First-principles data

formula	space group	functional	remark	result
Sc2Ni3Rh	R-3m, no. 166	r2SCAN meta-GGA	-	unit-cell volume (hexagonal axes) 253.6 Å³; number of atoms in the cell 18
Au12S3Br4	Fmm2	r²SCAN+rVV10	-	volume of the unit cell (76 atoms) 1851 Å³
K2Ni3S2	R-3m, no. 166	r2SCAN meta-GGA	-	volume of the conventional unit cell (hexagonal axes, Z = 3) 492.9 Å³
Hg2SO4	Cmme, no. 67	r²SCAN+rVV10	-	volume of the conventional unit cell 458.6 Å³; number of formula units Z 4; volume per atom 16.38 Å³
ZrTiTe3	P21/m	DFT (PBEsol)	-	unit cell volume (Z = 2) 253.0 Å³
TiTaSi	P4/nmm, no. 129	r2SCAN meta-GGA	-	unit cell volume 99.10 Å³; number of formula units Z 2
CsKAs2F8	C2, no. 5	DFT (PBEsol)	-	unit-cell volume 453.4 Å³; number of formula units Z 2
Ba2Ca2SbBiS	I4mm, no. 107	MACE-MPA-0 (machine-learned potential)	-	cell volume (14 atoms) 512.5 Å³; volume per atom 36.60 Å³
InAsO4	I41/amd	r2SCAN meta-GGA	-	unit cell volume 292.0 Å³; number of formula units Z 4
Nb2O5	C2/m, no. 12	vdW-DF-cx	doubtful: it relaxed to a cell whose proportions differ from the given one's by over 8%	cell volume (14 atoms) 236.6 Å³
MgZr3Pt2CuAl2	Amm2, no. 38	PET-OMat-S (machine-learned potential)	-	cell volume V 323.1 Å³; number of atoms in the cell 18
face-centered cubic Pd	-	r2SCAN meta-GGA	-	unit cell volume (4 atoms) 59.93 Å³
BaCaAs	I4/mmm, no. 139	SevenNet-l3i5 (machine-learned potential)	-	volume of the unit cell 401.0 Å³; number of atoms in the cell 12
Sr2TiPtO6	Fm-3m, no. 225	rSCAN	-	cell volume V (40 atoms) 484.6 Å³; volume per atom 12.11 Å³
ScIrMo4O12	Cmm2	r²SCAN+U	-	unit cell volume (Z = 2) 411.1 Å³
Ru3Rh	Pm-3m, no. 221	r2SCAN meta-GGA	-	conventional cell volume 54.29 Å³; number of formula units Z 1; volume per atom 13.57 Å³
Nb3CN2	Pmmn, no. 59	DFT (PBE)	-	unit-cell volume 131.7 Å³; number of atoms in the cell 12
CuB2O4	I-42d	r2SCAN meta-GGA	-	volume of the unit cell 741.7 Å³; number of formula units Z 12; volume per atom 8.830 Å³
ZrCoGe	P-62m	r2SCAN meta-GGA	-	unit-cell volume 140.8 Å³; number of atoms in the cell 9; volume per atom 15.65 Å³
Ga3O4F	C2/m	rev-vdW-DF2	-	cell volume V 697.0 Å³; number of atoms in the cell 64
LiCa6Al	I4/mmm	r2SCAN meta-GGA	-	conventional cell volume (16 atoms) 565.4 Å³
ZrMo6S8	P-1, no. 2	r2SCAN meta-GGA	-	volume of the unit cell (30 atoms) 555.3 Å³
Sr2Pd2Mn2Si3Ge	C2	r2SCAN meta-GGA	doubtful	unit-cell volume (20 atoms) 379.6 Å³; volume per atom 18.98 Å³
Cu2IrAg	P4/mmm, no. 123	PET-OMAD-S (machine-learned potential)	-	volume of the conventional unit cell (Z = 1) 53.05 Å³